First-principles data

strontium platinum indium antimonide (SrPt2InSb) (#11)
functional: r2SCAN
optical reflectivity R at 450 nm: 41 %
optical reflectivity R at 550 nm: 58 %
optical reflectivity R at 633 nm: 62 %
optical reflectivity R at 650 nm: 62 %